DFT results

AcBiNi2O6 (space group R3)
functional: r2SCAN+U
volume of the unit cell (hexagonal axes): 378.0 Å³
number of formula units Z: 3

Cu4Mg2SiGeSe3S5 (space group Cm, #8)
functional: HSE06
cell volume: 650.8 Å³
number of formula units Z: 2

γ-magnesium orthogermanate
functional: HSE06
unit cell volume (Z = 8): 559.9 Å³

LuScCu2Si2 (space group P-6m2)
functional: PET-OMat-S (machine-learned potential)
volume of the conventional unit cell: 200.3 Å³
number of formula units Z: 2

SnGeS2 (space group P4/mmm, #123)
functional: rSCAN
cell volume V: 88.42 Å³
number of atoms in the cell: 4
volume per atom: 22.11 Å³

Ge3Si (space group P3m1, #156)
functional: AM05
unit cell volume (8 atoms): 178.3 Å³
volume per atom: 22.29 Å³

LaCN2Cl (space group P2_1/m, #11)
functional: SevenNet-0 (machine-learned potential)
volume of the conventional unit cell: 162.5 Å³
number of atoms in the cell: 10
volume per atom: 16.25 Å³

VSSe (space group P-6m2, #187)
functional: PBE+D3(BJ)
unit-cell volume (6 atoms): 106.2 Å³

NaTlAu2Te2 (space group P-3m1, #164)
functional: r2SCAN
cell volume: 170.5 Å³
number of formula units Z: 1

Ca2Cu4GaSi3 (space group P4mm, #99)
functional: r2SCAN
volume of the conventional unit cell (Z = 1): 164.1 Å³

Ba4IrO6(O2) (space group P3_121, #152)
functional: r2SCAN
cell volume V (39 atoms): 620.5 Å³

CaYSeS (space group P4mm)
functional: SevenNet-0 (machine-learned potential)
unit-cell volume: 188.3 Å³
number of atoms in the cell: 8

ZrSi4C5 (space group I-4, #82)
functional: GFN1-xTB (tight binding)
unit cell volume: 241.7 Å³
number of atoms in the cell: 20
volume per atom: 12.09 Å³

K3SbS2F4 (space group P-1)
functional: r2SCAN
cell volume V: 215.5 Å³
number of formula units Z: 1
volume per atom: 21.55 Å³

Ag3CuS2 (space group Ibam, #72)
functional: PBEsol
cell volume (Z = 4): 476.9 Å³

SnSi2GeO8 (space group C2, #5)
functional: PBEsol
volume of the conventional unit cell: 365.1 Å³
number of atoms in the cell: 24

CaYbPBr (space group R3m, #160)
functional: r2SCAN+rVV10
unit cell volume (hexagonal axes): 307.2 Å³
number of formula units Z: 3
volume per atom: 25.60 Å³

Ta4Rh3Au5 (space group Cm, #8)
functional: LDA
cell volume V (Z = 2): 380.4 Å³

BaCaTi2O6 (space group Amm2, #38)
functional: SevenNet-0 (machine-learned potential)
unit cell volume: 254.6 Å³
number of atoms in the cell: 20

LaRhGe3 (space group I4mm, #107)
functional: PBEsol
cell volume V (Z = 2): 194.3 Å³

AlGe2Sb (space group I-42d, #122)
functional: LDA
unit cell volume: 407.3 Å³
number of atoms in the cell: 16

Nb3Co4Zn (space group R-3m, #166)
functional: r2SCAN
cell volume V (hexagonal axes, 24 atoms): 331.2 Å³

Mg4IrCu (space group I422, #97)
functional: SevenNet-0 (machine-learned potential)
cell volume: 216.6 Å³
number of formula units Z: 2

ScTiPtGa (space group P4mm, #99)
functional: HSE06
cell volume V: 66.52 Å³
number of formula units Z: 1
volume per atom: 16.63 Å³